DFT results

Q: What does DFT-r2SCAN give for tetragonal Nb2PtAl (space group P4/mmm)?
A: The Nb-4d N(EF) per eV per Nb atom is 0.93, the Pt-5d N(EF) per eV per Pt atom is 0.36 and the Al-3p N(EF) per eV per Al atom is 0.17.